Calculated properties

According to PET-OMAD-S (machine-learned potential), CuPt-ordered GaAlAs2 (R3m) has a cell volume (hexagonal axes) of 274.0 Å³ and a number of formula units Z of 3.
At the SevenNet-l3i5 (machine-learned potential) level, HgZnPt₂Hf₂ (C2/m, #12) shows a cell volume of 218.9 Å³ and a number of formula units Z of 2.
At the PET-MAD-S 1.6 (machine-learned potential) level, SrLa2In (Fm-3m) shows a cell volume of 532.8 Å³, a number of atoms in the cell of 16 and a volume per atom of 33.30 Å³.
At the DFT-PBEsol level, BaB₂C₂ (P4/mbm, #127) shows a cell volume of 129.7 Å³, a number of atoms in the cell of 10 and a volume per atom of 12.97 Å³.
According to DFT-PBEsol, K₂HOCl (P2₁/m, #11) has a cell volume (Z = 2) of 205.4 Å³.
At the HSEsol+SOC level, InRu₄Mg₅ (P4/mmm, #123) shows a cell volume of 157.8 Å³, a number of formula units Z of 1 and a volume per atom of 15.78 Å³.
At the PET-OMat-S (machine-learned potential) level, CoZrHfSi₂ (C2/m, #12) shows a cell volume (Z = 4) of 316.2 Å³.
According to GFN1-xTB (tight binding), wurtzite InP (P6₃mc, #186) has a cell volume (Z = 2) of 106.8 Å³ and a volume per atom of 26.71 Å³.
At the DFT-PBEsol level, Al₂GaInN₄ (C2/m, #12) shows a cell volume (16 atoms) of 154.9 Å³.
According to r2SCAN+U, Co₅CuO₈ (R-3m, #166) has a cell volume (hexagonal axes) of 401.9 Å³ and a number of formula units Z of 3.
At the DFT-PBEsol level, SnGeSiN₄ (P2₁/m, #11) shows a cell volume of 182.0 Å³ and a number of atoms in the cell of 14.
According to DFT-r2SCAN, Ru3OsSi4 (R3) has a cell volume (hexagonal axes, Z = 3) of 314.9 Å³.
According to DFT-r2SCAN, Pt₉Pd (P-6m2, #187) has a cell volume of 152.8 Å³, a number of atoms in the cell of 10 and a volume per atom of 15.28 Å³.
According to DFT-HSE06, InAlS3 (Cc) has a cell volume (20 atoms) of 493.1 Å³ and a volume per atom of 24.66 Å³.
According to DFT-r2SCAN, PbInNa (P4/nmm, #129) has a cell volume (Z = 2) of 179.9 Å³ and a volume per atom of 29.99 Å³.
According to PET-OMAD-S+D3(BJ) (machine-learned potential), GaAl₃O₆ (R3, #146) has a cell volume (hexagonal axes, 30 atoms) of 261.4 Å³.
According to r2SCAN+D3(BJ), VHf₃Se₆Te₂ (Pm, #6) has a cell volume of 306.8 Å³ and a number of atoms in the cell of 12.
According to DFT (LDA), YAl2 (Fd-3m) has a cell volume (Z = 8) of 458.4 Å³.
According to DFT-PBEsol, BiBaO₃ (Pnma, #62) has a cell volume (40 atoms) of 680.4 Å³ and a volume per atom of 17.01 Å³.
According to PET-OMat-S (machine-learned potential), FeScLa₂O₆ (R-3, #148) has a cell volume (hexagonal axes, 30 atoms) of 382.7 Å³.
According to DFT-r2SCAN, HgSe (P4₃, #78) has a cell volume of 618.2 Å³, a number of formula units Z of 8 and a volume per atom of 38.64 Å³.
According to DFT-r2SCAN, body-centered cubic Nb has a cell volume of 36.02 Å³ and a number of atoms in the cell of 2.
According to DFT-r2SCAN, Fe₄MnGe (Cmmm, #65) has a cell volume of 147.2 Å³, a number of atoms in the cell of 12 and a volume per atom of 12.27 Å³.
According to MEAM (force field), Ni₆Co₃FeMn₂ (Pmm2, #25) has a cell volume (12 atoms) of 135.2 Å³.